DFT results

With PBE+D3(BJ), we obtain for 3R-NbS$_2$ a unit cell volume (hexagonal axes, 9 atoms) of 166.4 Å³ and a volume per atom of 18.49 Å³.

With PET-OMat-S (machine-learned potential), we obtain for CoFe$_2$In (space group P4/mmm) a cell volume of 54.58 Å³, a number of formula units Z of 1 and a volume per atom of 13.64 Å³.

With r2SCAN, we obtain for CaF$_6$Mn (space group P312) a conventional cell volume of 108.2 Å³ and a number of atoms in the cell of 8.

Calculations on ClHfN (space group R$\bar{3}$m) with rev-vdW-DF2 yield a cell volume (hexagonal axes) of 307.1 Å³ and a number of formula units Z of 6.

With r2SCAN, we obtain for Bi$_2$HfZr$_3$ (space group Cmmm) a unit cell volume of 277.9 Å³ and a number of formula units Z of 2.

With PBE+D3(BJ), we obtain for CdO$_3$Si (space group C2/m) a conventional cell volume of 242.9 Å³ and a number of formula units Z of 4.

With r2SCAN, we obtain for CFeGeSc$_2$ (space group P4/mmm) a volume of the unit cell (Z = 1) of 77.30 Å³.

With HSE06, we obtain for Ba8Sb3P (space group Amm2) a volume of the unit cell of 998.8 Å³ and a number of formula units Z of 2.

Calculations on Ti2W3 (space group C2/m) with PBE yield a unit-cell volume (Z = 2) of 161.6 Å³.

With PBEsol, we obtain for AuCs$_2$O$_4$Pd (space group Amm2) a cell volume (16 atoms) of 381.1 Å³.

With r2SCAN, we obtain for Pt2Si (space group I4/mmm) a unit-cell volume (6 atoms) of 92.69 Å³.

With PET-OMat-S (machine-learned potential), we obtain for CsIrSe$_2$ (space group R3m) a cell volume (hexagonal axes) of 314.6 Å³ and a number of atoms in the cell of 12.

Calculations on K2Zn3H8 (space group P21/c) with r2SCAN yield a volume of the unit cell (52 atoms) of 790.4 Å³.

With PBEsol, we obtain for CsNaCd2Sb2 (space group C2/m) a volume of the conventional unit cell of 377.9 Å³ and a number of formula units Z of 2.

With r2SCAN, we obtain for CaZn2 (space group P6/mmm) a volume of the conventional unit cell of 64.66 Å³, a number of atoms in the cell of 3 and a volume per atom of 21.55 Å³.

With PBEsol, we obtain for MgPd2As (space group Fm-3m) a volume of the unit cell (16 atoms) of 246.3 Å³.

With r2SCAN, we obtain for BBeNb (space group P6$_3$/mmc) a unit cell volume (Z = 2) of 60.36 Å³ and a volume per atom of 10.06 Å³.

Calculations on AlDy$_2$S (space group Cmcm) with r2SCANh yield a unit cell volume (16 atoms) of 363.5 Å³.

Calculations on CdMg$_4$O$_6$Zn (space group C2/m) with LDA yield a volume of the unit cell of 237.8 Å³ and a number of atoms in the cell of 24.

Calculations on LiV2O4 (space group P41) with r2SCAN+U yield a cell volume V (28 atoms) of 282.0 Å³.

Calculations on CdSn3S4 (space group P4mm) with rev-vdW-DF2 yield a cell volume of 198.5 Å³ and a number of atoms in the cell of 8.

Calculations on Cd4TeSe3 (space group Pmm2) with B3LYP yield a unit-cell volume (8 atoms) of 255.4 Å³.

Calculations on HgPd$_2$Se$_3$ (space group R$\bar{3}$m) with r2SCAN+rVV10 yield a unit cell volume (hexagonal axes) of 859.0 Å³ and a number of formula units Z of 6.

With r2SCAN, we obtain for PdAl8Si7O28 (space group P1) a unit cell volume (Z = 1) of 468.6 Å³ and a volume per atom of 10.65 Å³.